DFT results

Within r2SCAN+rVV10, Cs₃HF₂ (P3̄m1) is found to have a unit cell volume of 165.9 Å³, a number of formula units Z of 1 and a volume per atom of 27.65 Å³.
AgTiVO5 (P-1) was studied in r2SCAN, where its unit-cell volume (Z = 4) equals 390.1 Å³.
Within LDA, Ga2TeSe (P63mc) is found to have a conventional cell volume of 209.2 Å³ and a number of formula units Z of 2.
AgGaTe2 (I4/mcm) was studied in PBEsol, where its unit-cell volume equals 399.1 Å³ and its number of formula units Z equals 4.